Computed values

Calculations on ScAsS (P4/nmm) with PBEsol yield a net magnetic moment of 0.00 μB/formula unit.